Computed values

Crystal	Symmetry	Method	Remark	Result
orthorhombic YSc5Pt6	Cmmm, #65	r²SCAN	-	volume-normalized absorption cross section of a small nanosphere in water (400–700 nm) 32 μm²/μm³; volume-normalized absorption cross section of a small nanosphere in water (700–1350 nm) 5.7 μm²/μm³
hexagonal RbTaSe2	P-6m2, #187	PBEsol	-	wavenumber of the lowest-lying optical phonon at the Brillouin zone centre (negative if imaginary) 73.45 cm^-1
orthorhombic rubidium metazirconate	Cmcm, #63	r²SCAN	-	cell volume per atom 19.6 Å^3/atom
monoclinic La5Te5S	C2/m, #12	r2SCAN+rVV10	-	DOS at EF with SOC 0.46 per eV per atom
CaPtGaSn	Cmc21	r²SCAN	-	ρλ product along the least favorable axis 25.2 ×10⁻¹⁶ Ω m²
hexagonal BaLaSi4N7	P63mc, #186	r²SCAN	-	ab-plane hole mass 5.0 m_e; hole mass parallel to the c-axis 1.0 m_e
AuSiAs	C2	r2SCAN+SOC	The undoped crystal's own electrons and holes change the coefficient by 10 μV/K or more up to 10¹⁸ per cm³ at 600 K and up to 10¹⁹ at 900 K, and the second set's often at heavier doping and lower temperature too. Those values hang on the gap, and on giving electrons and holes the same relaxation time. r2SCAN usually makes a gap too narrow. HSE06 gives these bands a gap of 0.78 eV	Seebeck coefficient S of the undoped material in its most conductive direction at room temperature 413 uV/K; Seebeck coefficient S of the undoped material in its most conductive direction at 600 K 194 uV/K; Seebeck coefficient S of the undoped material in its most conductive direction at 900 K 112 uV/K; thermopower S at room temperature (undoped, direction of second-highest electrical conductivity) -898 uV/K; thermopower S at 600 K (undoped, direction of second-highest electrical conductivity) 233 uV/K; thermopower S at 900 K (undoped, direction of second-highest electrical conductivity) 185 uV/K
monoclinic vanadia	C2/m, #12	r²SCAN	-	position of the strongest infrared absorption band 497 cm^-1; intensity of the strongest IR band 3915 km/mol; total IR intensity 11973 km/mol; largest ωLO among the polar modes 1108 cm^-1
2D heterostructure Bi2Te3/Bi2Se3	-	r2SCAN+rVV10	-	Eb 14.3 meV Å⁻²; interlayer distance 3.40 Å; interface dipole energy -0.147 eV
orthorhombic LaAcMgO4	Cmcm, #63	r2SCAN+SOC	-	spin splitting ΔEVB 0.00 meV; valence-band spin-splitting coefficient α 0.00 eV Å; conduction-band spin splitting 0.00 meV; conduction-band spin-splitting coefficient α 0.00 eV Å
CuC5NH5Cl3	P-1	r2SCAN+rVV10	-	first-order pressure coefficient of the electronic gap -23.1 meV/GPa; calculated hydrostatic deformation potential of the gap (dE_g/dlnV) 0.47 eV; calculated direct band gap deformation potential ∂Eg,dir/∂ln V 0.11 eV; d ln μ/d ln V of the magnetic moment μ 0.06; bulk modulus under hydrostatic loading 20.5 GPa
cubic PbMn7O12	-	r2SCAN+U	-	DOS at EF with SOC 0.13 per eV per atom